First-principles data

| crystal | space group | theory | result |
|---|---|---|---|
| rhombohedral Tm2SiI2 | R-3m | r2SCAN+rVV10 | hole mass (in the ab plane) 0.55 m_e; hole mass (along c) 9.6 m_e |
| monoclinic C5H11KO8S | P21 | r2SCAN+rVV10 | hole mass (at 18° from the normal to the ab plane) 7.6 m_e; hole mass (along b) 14 m_e; hole mass (at 18° from a) 28 m_e |